Within r2SCAN, NiAs-type BaO in P63/mmc is found to have a cell volume V (4 atoms) of 82.07 Å³. Within PET-OMat-S (machine-learned potential), AlIn2GaN4 in I-4 is found to have a cell volume V of 214.6 Å³ and a number of formula units Z of 2. Within HSE06, Hf4Ti2SiGe3 in Amm2 is found to have a cell volume V of 354.0 Å³ and a number of formula units Z of 2. Within r2SCAN, Bi2Ge2O7 in C2/m is found to have a cell volume V of 324.4 Å³ and a number of atoms in the cell of 22. Within PBEsol, Ni7AuAl4 in Pm is found to have a cell volume V of 141.8 Å³ and a number of atoms in the cell of 12. scandium monosilicide in P21/m was studied in PBEsol, where its cell volume V equals 70.67 Å³ and its number of formula units Z equals 2. Within MACE-MPA-0 (machine-learned potential), Bi2PbSnO6 in Pmm2 is found to have a cell volume V (Z = 1) of 176.5 Å³ and a volume per atom of 17.65 Å³. BiIn7Sb2Te6 in P1 was studied in HSE06, where its cell volume V (Z = 1) equals 581.0 Å³ and its volume per atom equals 36.31 Å³. Within PET-MAD-S 1.6 (machine-learned potential), Y3ZnGa2 in P4/mmm is found to have a cell volume V of 136.0 Å³ and a number of atoms in the cell of 6. zirconium titanate in Pmn21 was studied in PET-OMat-S (machine-learned potential), where its cell volume V (12 atoms) equals 142.6 Å³. Within PBEsol, MnCu5 in Amm2 (remark: not the ground state) is found to have a cell volume V of 139.7 Å³ and a number of atoms in the cell of 12. Within SOGGA, gamma-copper monobromide is found to have a cell volume V (8 atoms) of 172.1 Å³. ThCo in P63/mmc was studied in r²SCAN+rVV10, where its cell volume V (Z = 2) equals 83.72 Å³ and its volume per atom equals 20.93 Å³. Within r2SCAN, Mg2SeTe in P4/mmm is found to have a cell volume V of 93.83 Å³ and a number of formula units Z of 1. Within r²SCAN+rVV10, Ta2Ru3Al in P4/mmm is found to have a cell volume V of 88.81 Å³ and a number of formula units Z of 1. Within r²SCAN+SOC, fcc La in Fm-3m is found to have a cell volume V of 148.6 Å³ and a number of atoms in the cell of 4. Within r2SCAN, NbMnCoAl in F-43m is found to have a cell volume V of 206.2 Å³ and a number of atoms in the cell of 16. Within SCAN+rVV10, NbSn3SSe7 in P3m1 is found to have a cell volume V (Z = 1) of 298.5 Å³. Within PBE, BaCuF4 in Cmc21 is found to have a cell volume V of 365.4 Å³, a number of atoms in the cell of 24 and a volume per atom of 15.22 Å³. Within HISS, TaNbNi4Al6 in I4/mmm is found to have a cell volume V of 316.2 Å³ and a number of formula units Z of 2. rock-salt sodium bromide in Fm-3m was studied in PBEsol, where its cell volume V (8 atoms) equals 207.6 Å³. Within r2SCAN, NiAuIn2 in P-3m1 is found to have a cell volume V (Z = 1) of 78.68 Å³. molybdenum(III) sulfide in P21/m was studied in PET-OMat-S (machine-learned potential), where its cell volume V (10 atoms) equals 166.6 Å³. vanadium(IV) fluoride in P21/c was studied in r2SCAN, where its cell volume V equals 127.6 Å³, its number of formula units Z equals 2 and its volume per atom equals 12.76 Å³. Within PET-OMat-S (machine-learned potential), Hg3Cd3SeTe5 in P3m1 is found to have a cell volume V of 426.6 Å³, a number of formula units Z of 1 and a volume per atom of 35.55 Å³. Within PBEsol, Ni3CuAl2 in P4/mmm is found to have a cell volume V of 68.34 Å³, a number of atoms in the cell of 6 and a volume per atom of 11.39 Å³. BaAuNiGa in R3m was studied in MACE-MPA-0 (machine-learned potential), where its cell volume V (hexagonal axes, 12 atoms) equals 295.8 Å³. Within r2SCAN, CoPb in P4/nmm is found to have a cell volume V of 83.12 Å³ and a number of formula units Z of 2. Cd3Hg2Se3S2 in Cm was studied in Stillinger-Weber (force field), where its cell volume V equals 533.1 Å³ and its number of formula units Z equals 2. SrCaSn2TeS3 in Pm was studied in PBEsol, where its cell volume V equals 216.2 Å³ and its number of atoms in the cell equals 8. Within PET-OMat-S (machine-learned potential), manganese monoarsenide in P63/mmc is found to have a cell volume V of 63.28 Å³ and a number of formula units Z of 2. Within r²SCAN+SOC, HfMoTi2Si4 in Pm is found to have a cell volume V of 120.4 Å³, a number of formula units Z of 1 and a volume per atom of 15.05 Å³.